C_Si at the WSi2(110)/Si(111) interface (at a coverage of 1.95 × 10¹⁴ atoms cm⁻²) was studied in r2SCAN (remark: the contact is strongly strained; a lone dopant may differ; an idealized interface; this method failed its lab check), where its energy with respect to the main interfacial site when replacing Si in the silicon interior equals 1.23 eV, its energy for Si-site substitution in the sixth atomic plane of Si with respect to the main interfacial site equals 1.16 eV, its site energy when replacing a host atom in the third silicon atomic layer, with the main interface site taken as zero equals 1.05 eV, its energy difference ΔE (substitutional site in the 2nd Si atomic plane minus main interfacial site) equals 0.00 eV, its energy of the substitutional solute in the first atomic layer on the Si side, relative to the primary interface site equals 0.59 eV and its energy difference ΔE for Si-site substitution in the first WSi2 atomic layer, measured from the main interface site equals 0.16 eV. the interface between Ba and AlP(110) was studied in r2SCAN with HSE06 band edges (remark: this method failed a lab check: a barrier's change between two contacts on one III–V crystal; this method failed a lab check: a barrier's change between two nitrides or other such compounds on Si or Ge), where its n-type SBH equals 0.428 eV and its p-type SBH equals 1.83 eV. Within r2SCAN, Ca3Au8Sb (space group R3m) is found to have a ρ × λ (worst axis) of 38.7 ×10⁻¹⁶ Ω m². SbSCl (space group Pnma) was studied in r2SCAN+rVV10 (remark: has imaginary modes), where its most imaginary phonon frequency equals -23 cm^-1, its highest lattice vibrational frequency equals 338 cm^-1 and its highest zone-center longitudinal optical phonon frequency equals 338 cm^-1. PbCuF6 (space group P-1) was studied in r2SCAN+U, where its V_zz at the Pb nucleus equals -18.8 ×10²¹ V/m², its η_Q(Pb) equals 0.11, its V_zz at the Cu nucleus equals -26.8 ×10²¹ V/m², its η_Q(Cu) equals 0.02, its modulus of the copper nuclear quadrupole coupling e²Qq/h equals 142 MHz and its Cu NQR frequency ν_NQR (highest line) equals 71.2 MHz. Within r2SCAN, Mn3CoNi4 (space group C2/m) is found to have a bulk modulus K of 155 GPa. Within PBEsol+DMFT, HfAlNbN3 (space group P-3m1) (P-3m1 ordering, 0% unlike pairs) is found to have a largest lasting magnetic moment of any d shell in the paramagnetic regime of 0.118 μB, a largest instantaneous d-shell magnetic moment of 1.609 μB and a quasiparticle mass renormalization of 1.084. Within HSE06, MnTi3Sb2(PO4)6 (space group P1) is found to have a magnitude of the largest Mn magnetic moment within atomic spheres of 4.13 μB and a magnitude of the largest Ti magnetic moment within atomic spheres of 0.72 μB. Pb2TiSiO6 (space group P4/mmm) was studied in vdW-DF-C09 (remark: doubtful), where its electron effective mass equals 0.60 mₑ. Within r2SCAN+rVV10, AgAuTe (space group C2/m) is found to have an elastic shear modulus of 14.9 GPa, a Young's modulus (Y) of 39.7 GPa, a transverse contraction ratio of 0.33, a theoretical density of 9.90 g/cm^3, a bulk modulus of 32.0 GPa and a universal anisotropy factor A_U of 3.0. NbRh2Zn (space group I4/mmm) (+5.4% [001]/[110] shear strain) was studied in LDA, where its density of states within about 0.2 eV of the Fermi energy equals 0.389 states/eV per atom and its avg. Fermi velocity v_F equals 5.373 10⁵ m/s. Within r2SCAN+rVV10, orthorhombic Bi2SiO5(100) grown on orthorhombic Bi2GeO5(100), lattice match 3 is found to have a work of separation (WoS) of 1.36 J/m², a minimum interfacial distance of 2.25 Å and an interfacial dipole of 0.264 eV.